[GGA-PBEsol] MgZrCoIn [F-43m]: unit-cell volume = 265.5 Å³, number of formula units Z = 4, volume per atom = 16.59 Å³